Simulation summary

Task: estimate the DFT (r2SCAN) result for orthorhombic Ti2GaSi (space group #51).
Answer: unit cell volume 123.7 Å³ and number of atoms in the cell 8

Task: estimate the DFT (PBE) result for tetragonal Cs2SrV4O12 (space group #123).
Answer: unit-cell volume (Z = 1) 364.6 Å³ and volume per atom 19.19 Å³

Q: What does DFT (r2SCAN) give for Sc3MgPt2 (space group Pmc21)?
A: The unit-cell volume (12 atoms) is 240.2 Å³.

Task: estimate the DFT (r2SCAN) result for trigonal Hf3ZrPb2C2 (space group #156).
Answer: unit cell volume (8 atoms) 145.0 Å³